Computed values

Compound & Symmetry & Functional & Result & measured \\
\hline
Fe2Co4Zn2C & I4/mmm & DFT (r2SCAN) & ΔE$_{hull}$ 147 meV/atom; cohesive energy E$_{c}$ 4.29 eV per atom; electronic DOS g(E$_{F}$) 0.26 per eV per atom; bare electronic specific heat coefficient γ 5.49 mJ/(mol K²); ρ 8.21 g cm⁻³ & - \\
Ag$_{3}$In$_{2}$MgY$_{3}$ & Amm2, No. 38 & DFT (r2SCAN) & ΔE$_{hull}$ 7 meV/atom; cohesive energy E$_{c}$ 3.50 eV per atom; electronic DOS g(E$_{F}$) 0.63 per eV per atom; bare electronic specific heat coefficient γ 13.41 mJ/(mol K²); ρ 6.69 g cm⁻³ & - \\
H$_{8}$N$_{2}$O$_{8}$S$_{2}$ & P2$_{1}$/c, No. 14 & r2SCAN+rVV10 & constant-volume heat capacity at 50 K 54 J/(mol K); constant-volume heat capacity at 100 K 118 J/(mol K); constant-volume heat capacity at 200 K 198 J/(mol K); constant-volume heat capacity at 298 K 246 J/(mol K); constant-volume heat capacity at 600 K 336 J/(mol K); constant-volume heat capacity at 1000 K 398 J/(mol K) & - \\
CuGaO$_{2}$ (copper gallium oxide) & C2/m, No. 12 & DFT-PBEsol & average linear thermal expansion coefficient at 300 K 6.575 10⁻⁶/K; Grüneisen parameter at 300 K 1.053; isobaric heat capacity at 300 K 78.24 J/(mol K); standard entropy at 298.15 K 84.72 J/(mol K) & CuGaO2 (R-3m): standard entropy = 83.3 J/(mol K) (298 K) \\
Fe$_{5}$La & P6/mmm, No. 191 & DFT (r2SCAN) & ΔE$_{hull}$ 127 meV/atom; cohesive energy E$_{c}$ 4.42 eV per atom; electronic DOS g(E$_{F}$) 0.81 per eV per atom; bare electronic specific heat coefficient γ 11.46 mJ/(mol K²); ρ 7.25 g cm⁻³ & - \\
BIn$_{3}$Zr$_{5}$ & P6$_{3}$/mcm, No. 193 & DFT (r2SCAN) & ΔE$_{hull}$ 0.0 meV/atom; cohesive energy E$_{c}$ 5.16 eV per atom; electronic DOS g(E$_{F}$) 0.58 per eV per atom; bare electronic specific heat coefficient γ 12.33 mJ/(mol K²); ρ 7.23 g cm⁻³ & - \\
Ca3Pd5Zn6 & Pmmn & DFT (r2SCAN) & ΔE$_{hull}$ 37 meV/atom; cohesive energy E$_{c}$ 3.13 eV per atom; electronic DOS g(E$_{F}$) 0.39 per eV per atom; bare electronic specific heat coefficient γ 12.7 mJ/(mol K²); ρ 6.88 g cm⁻³ & - \\
Ir2Ni & Immm & DFT-PBEsol & lowest zone-center optical phonon frequency (negative if imaginary) 152.4 1/cm; average linear thermal expansion coefficient at 300 K 7.064 10⁻⁶/K; Grüneisen parameter at 300 K 2.288; isobaric heat capacity at 300 K 74.10 J/(mol K); standard entropy at 298.15 K 99.00 J/(mol K) & - \\